First-principles data

r2SCAN-L gives La₃AlO (space group Pm-3m, no. 221) a unit cell volume (5 atoms) of 127.3 Å³.
r2SCAN predicts that ThNiP₂ (space group P4/nmm, no. 129) has a conventional cell volume of 141.8 Å³ and a number of atoms in the cell of 8.
r2SCAN+rVV10 gives Cd₄BeTe₅ (space group I-4m2, no. 119) a volume of the unit cell (20 atoms) of 639.6 Å³.
r2SCAN gives UN (uranium nitride) (space group R-3m, no. 166) a cell volume (hexagonal axes) of 88.80 Å³ and a number of atoms in the cell of 6.
vdW-DF-cx gives Cd₄HgSeTe₄ (space group Imm2, no. 44) a volume of the unit cell of 661.4 Å³ and a number of formula units Z of 2.
RPBE gives anosovite-type tantalum(V) nitride a volume of the conventional unit cell (32 atoms) of 422.1 Å³.
PET-OMAD-S (machine-learned potential) gives RbAg2I3 (space group Cmcm) a unit cell volume of 895.9 Å³ and a number of formula units Z of 4.
PBEsol predicts that WS₃ (tungsten trisulfide) (space group P4/nmm, no. 129) has a unit cell volume (Z = 2) of 233.1 Å³ and a volume per atom of 29.13 Å³.
r2SCAN+rVV10 predicts that Sb₄O₅Br₂ (space group P2₁/c, no. 14) has a unit cell volume of 451.7 Å³ and a number of formula units Z of 2.
r2SCAN+D3 predicts that ZrBrCl (space group Pnma, no. 62) has a volume of the conventional unit cell (Z = 4) of 281.3 Å³.
HSE06 predicts that Ti₃N₄ (titanium(IV) nitride) (space group Pnma, no. 62) has a cell volume (28 atoms) of 275.3 Å³.
r2SCAN gives Li₆GaSi (space group R3m, no. 160) a conventional cell volume (hexagonal axes, Z = 3) of 365.0 Å³ and a volume per atom of 15.21 Å³.
PBE predicts that GdInPb (space group P63/mmc) has a unit-cell volume (Z = 2) of 172.5 Å³.
r2SCAN gives BaAlBO₄ (space group P6₃, no. 173) a cell volume V of 177.9 Å³ and a number of formula units Z of 2.
r2SCAN gives TaNbCN (space group P21/m) a volume of the conventional unit cell (Z = 2) of 88.52 Å³.
r2SCAN gives Cs₂Th₂O₅ (space group C2/m, no. 12) a conventional cell volume (18 atoms) of 396.5 Å³.
r2SCAN predicts that SrSc₂In₃ (space group P4/mmm, no. 123) has a volume of the conventional unit cell of 153.6 Å³ and a number of formula units Z of 1.
r2SCAN predicts that SrCe6O12 (space group R-3) has a cell volume (hexagonal axes, Z = 3) of 880.6 Å³.
optPBE-vdW gives Ba₂HFCl₂ (space group P-4m2, no. 115) a cell volume of 142.0 Å³ and a number of formula units Z of 1.
rev-vdW-DF2 gives Sn₂CrTe₆ (space group C2/m, no. 12) a volume of the unit cell (Z = 2) of 532.1 Å³.
r2SCAN gives BaLa₂Se₃ (space group P-3m1, no. 164) a cell volume of 184.5 Å³ and a number of atoms in the cell of 6.
MACE-MPA-0 (machine-learned potential) gives ordered Hg₀.₂₅Mg₀.₅Zn₀.₂₅Se₀.₂₅Te₀.₇₅ (space group Amm2, no. 38) a unit cell volume (16 atoms) of 514.9 Å³.
PET-OMat-S (machine-learned potential) gives Au2Cd3 (space group P-3m1) a unit cell volume (5 atoms) of 110.2 Å³.
r2SCAN predicts that RbNa2AgO2 (space group I4/mmm) has a unit cell volume of 216.4 Å³ and a number of formula units Z of 2.